orthorhombic CoLu$_{3}$ (space group Pnma) by r²SCAN -> Fermi-level DOS projected onto Lu 5d orbitals (per eV per Lu atom) 0.90, Fermi-level DOS projected onto Lu 4f orbitals (per eV per Lu atom) 0.004, Fermi-level DOS projected onto Co 3d orbitals (per eV per Co atom) 0.54
tetragonal Sn$_{4}$AlZn$_{3}$Sr$_{2}$ (space group P$\bar{4}$m2) by r²SCAN -> Fermi-level DOS projected onto Sr 4d orbitals (per eV per Sr atom) 0.14, Fermi-level DOS projected onto Zn 3d orbitals (per eV per Zn atom) 0.006, Fermi-level DOS projected onto Al 3p orbitals (per eV per Al atom) 0.14, Fermi-level DOS projected onto Sn 5s orbitals (per eV per Sn atom) 0.047, Fermi-level DOS projected onto Sn 5p orbitals (per eV per Sn atom) 0.20
rhombohedral Ag$_{3}$Ca (space group R$\bar{3}$m) by r²SCAN -> Fermi-level DOS projected onto Ca 3d orbitals (per eV per Ca atom) 0.40, Fermi-level DOS projected onto Ag 4d orbitals (per eV per Ag atom) 0.036
rhombohedral Cu$_{4}$RbP$_{2}$ (space group R$\bar{3}$m) by r²SCAN -> Fermi-level DOS projected onto Cu 3d orbitals (per eV per Cu atom) 0.15, Fermi-level DOS projected onto P 3p orbitals (per eV per P atom) 0.40
La4Ir4Ge3 (space group C2/c) by r²SCAN -> Fermi-level DOS projected onto La 5d orbitals (per eV per La atom) 0.32, Fermi-level DOS projected onto La 4f orbitals (per eV per La atom) 0.049, Fermi-level DOS projected onto Ir 5d orbitals (per eV per Ir atom) 0.21, Fermi-level DOS projected onto Ge 4s orbitals (per eV per Ge atom) 0.018, Fermi-level DOS projected onto Ge 4p orbitals (per eV per Ge atom) 0.20
BaPd4Ge (space group C2/m) by r²SCAN -> Fermi-level DOS projected onto Ba 5d orbitals (per eV per Ba atom) 0.34, Fermi-level DOS projected onto Pd 4d orbitals (per eV per Pd atom) 0.32, Fermi-level DOS projected onto Ge 4s orbitals (per eV per Ge atom) 0.11, Fermi-level DOS projected onto Ge 4p orbitals (per eV per Ge atom) 0.58
tetragonal Pt$_{2}$RhNi$_{9}$ (space group P4/mmm) by r²SCAN -> Fermi-level DOS projected onto Ni 3d orbitals (per eV per Ni atom) 1.26, Fermi-level DOS projected onto Rh 4d orbitals (per eV per Rh atom) 0.95, Fermi-level DOS projected onto Pt 5d orbitals (per eV per Pt atom) 0.47
cubic Zn$_{13}$Sr (space group Fm$\bar{3}$c) by r²SCAN -> Fermi-level DOS projected onto Sr 4d orbitals (per eV per Sr atom) 0.44, Fermi-level DOS projected onto Zn 3d orbitals (per eV per Zn atom) 0.004